First-principles data

| Formula | Space group | System | Functional | Remark | net magnetic moment μ [μ_B/atom] |
|---|---|---|---|---|---|
| barium palladium iridium fluoride Ba₇PdIr₈F₄₈ | P1 | - | r2SCAN meta-GGA | the magnetic order is undecided | 0.06 |
| potassium samarium oxide KSmO₂ | R3̄m | uniaxially strained by +2.25% along [112̄0] | DFT (PBEsol) | - | 1.25 |
| intermetallic Ca₃Ni₂Pt₇ | R3̄m | - | r2SCAN meta-GGA | - | 0.00 |
| Mg₂Zn₃Sb₄O₁₅ | P3c1 | - | r2SCAN meta-GGA | - | 0.00 |